Simulation summary

compound & space group & case & observed & functional & static relative permittivity \\
\hline
cubic KZnF$_3$ & - & (110) biaxial strain, ε$_∥$ = +2.4%, ε$_⊥$ = 0 & unstrained KZnF3 (Pm-3m): static permittivity = 8.85 & PBEsol & 11.7 \\
ZrGe$_2$O$_6$ & C2/c, #15 & - & - & r2SCAN & 8.5 \\